First-principles data

Within PBEsol+DMFT, tetragonal LaRhPF [P4/nmm] is found to have a Sommerfeld parameter γ of 4.256 mJ/(mol K²).

monoclinic VMo3B4 [Pm] was studied in PBEsol+DMFT, where its Sommerfeld parameter γ equals 10.312 mJ/(mol K²).

monoclinic Zr4MnPdP2 [Pm] was studied in PBEsol+DMFT, where its Sommerfeld parameter γ equals 51.520 mJ/(mol K²).

Within PBEsol+DMFT, cubic NbCo2Ti [Fm-3m] is found to have a Sommerfeld parameter γ of 30.092 mJ/(mol K²).

tetragonal Co3CuAl2 [P4mm] was studied in PBEsol+DMFT, where its Sommerfeld parameter γ equals 39.768 mJ/(mol K²).

cubic Cr3Al [Fm-3m] (on the lattice of Co3Al) was studied in PBEsol+DMFT, where its Sommerfeld parameter γ equals 14.480 mJ/(mol K²).

Within PBEsol+DMFT, hexagonal TaW4TiN6 [P-6m2] is found to have a Sommerfeld parameter γ of 11.82 mJ/(mol K²).

cubic HfTaNbIr [F-43m] was studied in PBEsol+DMFT, where its Sommerfeld parameter γ equals 8.808 mJ/(mol K²).

Ti7PtAg4 [C2/m] was studied in PBEsol+DMFT, where its Sommerfeld parameter γ equals 73.87 mJ/(mol K²).

Within PBEsol+DMFT, orthorhombic Ti2Te [Cmcm] is found to have a Sommerfeld parameter γ of 5.625 mJ/(mol K²).

The (10-11) surface of MgNi2In4 [R-3m] (11.1 Å film) was studied in PBEsol+DMFT, where its Sommerfeld parameter γ equals 10.843 mJ/(mol K²).

Within PBEsol+DMFT, hexagonal RuRh [P-6m2] is found to have a Sommerfeld parameter γ of 6.440 mJ/(mol K²).

tetragonal VCo6Ge [P4/mmm] (-1% biaxial strain in the (001) plane) was studied in PBEsol+DMFT, where its Sommerfeld parameter γ equals 55.720 mJ/(mol K²).

Within PBEsol+DMFT, hexagonal Hf2Nb2Al3 [P6/mmm] (on the lattice of Hf2Zr2Al3) is found to have a Sommerfeld parameter γ of 17.766 mJ/(mol K²).

TiMn4Mo5 [P4/mmm] was studied in PBEsol+DMFT (remark: doubtful: the result may owe much to the strain of another method's geometry), where its Sommerfeld parameter γ equals 120.8 mJ/(mol K²).

Within PBEsol+DMFT, monoclinic Ni7Zn3 [C2/m] is found to have a Sommerfeld parameter γ of 58.60 mJ/(mol K²).